formula  space group  case  functional  calculated band gap [eV]
CuNiMo(11-20) surface  No. 187  d_slab = 8.2 Å  HSE  0.00
SnZr3O8  No. 1  -  r²SCAN  4.06